Simulation summary

Calculations on NiSiS (Pca2_1, No. 29) with r²SCAN yield a total spin moment of 0.00 μB/formula unit. Calculations on Zr27TiTe26 (P-6m2, No. 187) with r²SCAN (remark: the magnetic order is undecided) yield a net magnetic moment of 0.00 μB/formula unit.